We ran r2SCAN on Ti2CAs (space group P6_3/mmc, no. 194) and found that its E_hull is 14 meV/atom, its cohesive energy E_c is 5.97 eV per atom, its N(E_F) is 0.64 per eV per atom, its unenhanced Sommerfeld coefficient γ is 6.04 mJ/(mol K²) and its ρ is 5.72 g cm⁻³.
When Co2Pt6Ni (space group Fmmm) is calculated with PBEsol+DMFT, the Sommerfeld constant is 137.52 mJ/(mol K²).
When SrAg2IrBr8 (space group P2/m, no. 10) is calculated with r2SCAN+rVV10, the E_hull is 31 meV/atom, the cohesive energy E_c is 3.17 eV per atom, the N(E_F) is 0.59 per eV per atom, the unenhanced Sommerfeld coefficient γ is 16.7 mJ/(mol K²), the ρ is 5.61 g cm⁻³ and the formation energy per atom including spin-orbit coupling is -0.858 eV per atom.
When Zr2Se3S3 (space group Pm, no. 6) is calculated with a learned potential, harmonic, at constant volume, without any electrons' part, on a structure that the potential relaxed and DFT didn't, the harmonic heat capacity at 298 K by a learned potential is 181.6 J/(mol K).
We ran PBEsol+DMFT on Ru2Rh2Co (space group R3m) and found that its Sommerfeld constant is 26.435 mJ/(mol K²).
We ran r2SCAN on GaAlPSb (space group Pmm2, no. 25) and found that its lowest optical phonon frequency at Γ (imaginary shown as negative) is 84.79 cm^-1, its average linear CTE at 300 K is 5.129 ppm/°C, its Grüneisen parameter at 300 K is 0.695, its heat capacity C_p at 300 K is 89.68 J/(mol K) and its standard entropy at 298.15 K is 117.00 J/(mol K).
We ran r2SCAN+rVV10, quasi-harmonic to first order, at constant pressure, with the electrons' part, if any on Sc2GeN (space group P63/mmc) and found that its C_p(300 K) from r2SCAN is 86.4 J/(mol K).
When the (100) surface of SrCuRhSb2 (space group P4/nmm) (6.8 Å film) is calculated with PBEsol+DMFT, the Sommerfeld constant is 8.290 mJ/(mol K²).
When Co6Ni5Ir (space group Cmmm, no. 65) is calculated with r2SCAN, the E_hull is 21 meV/atom, the cohesive energy E_c is 4.90 eV per atom, the N(E_F) is 0.78 per eV per atom, the unenhanced Sommerfeld coefficient γ is 22.2 mJ/(mol K²), the ρ is 10.52 g cm⁻³ and the formation energy per atom including spin-orbit coupling is -0.002 eV per atom.
We ran PBEsol+DMFT on La2TiTe (space group R-3m) (remark: not the ground state) and found that its Sommerfeld constant is 72.72 mJ/(mol K²).
We ran PBEsol+DMFT on V2Ir3Zn (space group P4/mmm, no. 123) and found that its Sommerfeld constant is 16.500 mJ/(mol K²).
We ran r2SCAN on ZrRh6Si4 (space group P-6m2) and found that its E_hull is 0.0 meV/atom, its cohesive energy E_c is 6.15 eV per atom, its N(E_F) is 0.34 per eV per atom, its unenhanced Sommerfeld coefficient γ is 8.8 mJ/(mol K²) and its ρ is 8.81 g cm⁻³.